DFT results

amorphous gallium-germanium-tellurium-selenium (11 at.% Ga, 19 at.% Ge, 58 at.% Te and 12 at.% Se) | r²SCAN+rVV10 (remark: a learned potential made the glass; this method failed its lab check; its conductivities tend to be low) | Allen-Feldman thermal conductivity at room temperature: 0.131 W m⁻¹ K⁻¹ | 300 K thermal diffusivity: 0.108 mm²/s
a-Hf<sub>11.4</sub>Ta<sub>10.4</sub>Si<sub>9.8</sub>O<sub>68.4</sub> | r²SCAN+rVV10 (remark: a learned potential made the glass; this method failed its lab check; its conductivities tend to be low) | Allen-Feldman thermal conductivity at room temperature: 0.618 W m⁻¹ K⁻¹ | 300 K thermal diffusivity: 0.292 mm²/s